Calculated properties

[r²SCAN+rVV10] fcc Al(100) covered by rhombohedral MoB2(10-14): work of separation W_sep = 2.70 J m⁻², minimum interfacial distance = 2.25 angstrom, Φ(MoB2) − Φ(Al) = 0.533 eV
[r²SCAN+rVV10] cubic C(100) covered by tetragonal RbAlF4(111), lattice match 2: work of separation W_sep = 0.333 J m⁻², minimum interfacial distance = 2.58 angstrom, interface dipole Δ = -0.421 eV